According to r2SCAN+rVV10, HgGe4I8 (#12) has a formation energy relative to the convex hull of 83 meV atom⁻¹, a cohesion energy of 2.41 eV per atom, a density of 4.62 g cm⁻³ and a ΔEf with SOC of -0.194 eV per atom.
At the MACE-MPA-0 (machine-learned potential) level, Ti2TaMoPt4Al8 (#42) shows an atomic volume of 15.7 Å^3/atom.
According to DFT-r2SCAN, monoclinic Lu2O3 (C2/m) (at 600 K) has a third-order force as a percentage of the second-order force for classical thermal displacements of 21, a percentage of the inverse lifetime of heat-carrying phonons due to four-phonon collisions of 17 and a percent of lattice heat conduction due to interband phonon tunneling of 24.
At the r2SCAN+rVV10 shifted to the HSE06 gap level, HgInSBr (#156) shows a refractive index at 589 nm (E ⊥ c) of 2.54 and a refractive index along the c axis at 589 nm of 3.07.
At the DFT-HSE06 level, La2GaTe (#63) shows a min. optical phonon freq. at Γ (imag. as negative) of 41.55 cm^-1.
According to DFT-r2SCAN, Na3POS3 (#36) (300 K) has a lattice thermal conductivity of a polycrystal with 100 nm grains of 0.93 W/mK, a lattice heat diffusivity of 0.66 mm²/s and a CV/V of 1.74 MJ/(m³ K).
According to optPBE-vdW, a (010) slab of Hf5C4N (#71) (9.2 Å thick film) has a vacuum work function of 3.64 eV.
At the DFT (LDA) level, Heusler FeCo2Ge ((110) plane strained biaxially by -3%) shows an average Fermi velocity of 1.988 10⁵ m/s, a spin polarization around the Fermi energy of -67.23 % and a largest single-site spin moment (m_max) of 2.577 μB.